DFT results

Within SevenNet-0 (machine-learned potential), K2CuAuCl6 [I4/mmm] is found to have a cell volume (Z = 2) of 539.2 Å³.
Within r²SCAN, thallium indium selenide [Fd-3m] is found to have a unit cell volume of 1720 Å³ and a number of atoms in the cell of 64.
GeSiO4 [P63mc] was studied in LDA+U, where its unit-cell volume equals 226.3 Å³ and its number of formula units Z equals 2.
rock-salt rubidium fluoride [Fm-3m] was studied in PET-OMATPES (a learned potential that was trained on r2SCAN), at its own relaxed structure and not DFT's, where its volume of the conventional unit cell (8 atoms) equals 179.1 Å³.
Sn5S7Se3 [P3m1] was studied in PBE+D3(BJ), where its volume of the unit cell equals 351.5 Å³ and its number of formula units Z equals 1.
WNb2Ta3 [Cmmm] was studied in GGA-PBEsol, where its unit cell volume (Z = 2) equals 206.5 Å³ and its volume per atom equals 17.21 Å³.
Within GGA-PBEsol, Sn2BO3Br [P321] is found to have a unit cell volume of 132.3 Å³ and a number of formula units Z of 1.
aluminium [Fm-3m] was studied in r2SCAN+SOC, where its unit cell volume (4 atoms) equals 63.41 Å³.
NiCu2O3 [Pmmn] was studied in r2SCAN+U, where its cell volume V (Z = 2) equals 117.5 Å³ and its volume per atom equals 9.790 Å³.
SnGeSi10 [Cm] was studied in GGA-PBE, where its cell volume (Z = 2) equals 523.1 Å³.
Zn2SSe [R-3m] was studied in PET-OMAD-S (machine-learned potential), where its unit cell volume (hexagonal axes) equals 204.6 Å³ and its number of formula units Z equals 3.
Within MS-B86bl, Ni2ZrP2 [I4/mmm] is found to have a volume of the unit cell (Z = 2) of 128.7 Å³ and a volume per atom of 12.87 Å³.
Within vdW-DF-cx, PdLiP [F-43m] is found to have a cell volume V of 179.9 Å³ and a number of atoms in the cell of 12.
Within r2SCAN+SOC, BiFrBr6 [R-3] is found to have a volume of the unit cell (hexagonal axes) of 900.7 Å³ and a number of atoms in the cell of 24.
Pt3MnTe8 [R-3m] was studied in r2SCAN+rVV10, where its unit cell volume (hexagonal axes, 36 atoms) equals 982.1 Å³.
Co3Pt2Ni4 [C2/m] was studied in SevenNet-l3i5 (machine-learned potential), where its volume of the conventional unit cell (Z = 2) equals 215.9 Å³ and its volume per atom equals 11.99 Å³.
Ti2Ni2CuAl5 [P4/mbm] was studied in MACE-MPA-0 (machine-learned potential), where its unit cell volume equals 285.0 Å³, its number of formula units Z equals 2 and its volume per atom equals 14.25 Å³.
Within r²SCAN, Ir7Zr [Fm-3m] is found to have a conventional cell volume of 473.9 Å³ and a number of formula units Z of 4.
Within HISS, In2Ag2SeS3 [Pm] is found to have a unit cell volume of 206.6 Å³ and a number of formula units Z of 1.
Within r2SCAN+D3(BJ), C16H8F4I2N2O2 [P-1] is found to have a cell volume of 428.4 Å³ and a number of formula units Z of 1.
Within GGA-PBEsol, tetragonal molybdenum monoboride is found to have a unit-cell volume of 162.5 Å³ and a number of formula units Z of 8.
Within r2SCAN+U, FeNa2CsO3 [Cmcm] is found to have a conventional cell volume of 444.9 Å³, a number of formula units Z of 4 and a volume per atom of 15.89 Å³.
Within r²SCAN, Au3NiKC6N6 [P312] is found to have a unit cell volume of 306.7 Å³ and a number of formula units Z of 1.
Within MACE-MPA-0 (machine-learned potential), GaFeO4 [P21/c] (remark: not the ground state) is found to have a volume of the conventional unit cell of 124.1 Å³ and a number of atoms in the cell of 12.
Li4SrGe3 [P4/mmm] was studied in HSE12s+SOC, where its cell volume V equals 169.2 Å³ and its number of formula units Z equals 1.
Y5Co2Rh [I4/mcm] was studied in r²SCAN, where its conventional cell volume equals 736.6 Å³, its number of atoms in the cell equals 32 and its volume per atom equals 23.02 Å³.
Within GGA-PBEsol, LiIn2Te3I [Cm] is found to have a unit cell volume (Z = 2) of 489.6 Å³.
Within r²SCAN, Zr2Zn4SiGeN8 [P1] is found to have a cell volume (16 atoms) of 195.4 Å³.
SnBi2S5 [Pbam] was studied in r2SCAN+rVV10, where its unit cell volume (Z = 2) equals 363.7 Å³.
Au2RbPS4 [I222] was studied in r2SCAN-L, where its volume of the unit cell (16 atoms) equals 419.1 Å³.
Within r²SCAN, AgTlO2F2 [P-1] is found to have a unit cell volume of 84.60 Å³ and a number of atoms in the cell of 6.
Within vdW-DF3-opt2, RhCo2Y2Si [C2/m] is found to have a cell volume of 188.3 Å³ and a number of formula units Z of 2.